SrCaGa4 [Immm, No. 71] was studied in r2SCAN meta-GGA, where its volume of the conventional unit cell equals 292.2 Å³, its number of atoms in the cell equals 12 and its volume per atom equals 24.35 Å³. Within optB88-vdW, TlI [P21/m, No. 11] is found to have a volume of the conventional unit cell (Z = 2) of 158.1 Å³.